1. MgCoP [P4/nmm, No. 129]: r²SCAN cell volume per atom 14 Å3/atom
2. In2AgSn2 [P-3m1, No. 164]: r²SCAN ρλ figure of merit for c-axis transport 11.12 10⁻¹⁶ Ω m²